* trigonal As2 Cd1 O6 (space group P-31m): r2SCAN total magnetic moment 0.00 μB per formula unit
* monoclinic O2 Pt1 (space group C2/m): r2SCAN magnetic moment per formula unit 0.00 μB
* monoclinic Cs1 H1 O6 Ru2 (space group Cc): r2SCAN total spin moment per formula unit 0.00 μB
* Ti2VO5 (space group C2/c): r2SCAN+U net moment 0.00 μB/formula unit
* orthorhombic Cu1 I1 Te2 (space group C2221): r2SCAN+D3 magnetic moment per formula unit 0.00 μB
* Sc5Ni3C6 (space group Pmm2): r2SCAN magnetic moment 0.00 μB/formula unit
* tetragonal O4 Ti3 (space group I4/mmm): r2SCAN total magnetic moment 0.00 μB/formula unit
* ilmenite-type TiSnO3 (space group R-3): r2SCAN+rVV10 magnetic moment 0.00 μB/formula unit
* monoclinic Cs6 O7 V2 (space group P21/c): PBE+U total spin moment per formula unit 0.00 μB
* hexagonal Fe1 O4 Rb6 (space group P63mc): PBE+U net moment per formula unit 0.00 μB
* hexagonal FeGe: r2SCAN (remark: the magnetic order is undecided) magnetic moment per formula unit 0.00 μB
* monoclinic Hf1 O4 V1 (space group C2/m): r2SCAN+U (remark: the magnetic order is undecided) net moment m per formula unit 1.00 Bohr magnetons